Simulation summary

We ran r2SCAN+rVV10 on BiGeSe$_{4}$ in C2/c, monoclinic and found that its magnetic moment is 0.00 μB per formula unit.
When Co$_{3}$Mo in I4/mmm, tetragonal is calculated with r2SCAN (remark: another spin order may be lower), the magnetic moment is 2.28 μB per formula unit.
When N2O in Pnma is calculated with rev-vdW-DF2, the magnetic moment is 0.00 μB per formula unit.
When InSbBr$_{6}$ in C2, monoclinic is calculated with r2SCAN+rVV10, the magnetic moment is 0.00 μB per formula unit.